Compound; Space group; Theory; Remark; Magnetic moment per formula unit [μB]
YMgGeI; P3m1; r²SCAN; -; 0.00
trigonal strontium digermanide; -; vdW-DF-cx; -; 0.00
CsHf4O7N; C2/c; PBEsol; -; 0.00
TlPuSn2I8; P2/m; r2SCAN+U; -; 5.00
GaAl4Sb5; Imm2; r2SCAN+rVV10; -; 0.00
Ba2MnO3; C2/c; r²SCAN; -; 0.00
NaBa4B3N6; Im-3m; r²SCAN; -; 0.00
CrFeRh2; Pmmm; PBEsol; "doubtful; other calculations of this phase find no net moment"; 2.11
Au2CoGeS4; Pmn21; HSE06; not the ground state; 3.00
orthorhombic barium vanadium sulfide; -; AM05; -; 0.48
Fe2Pd8Ga; C2/m; PBEsol; another spin order may be lower; 7.88
vanadium disulfide (VS2); R-3m; r²SCAN; -; 0.97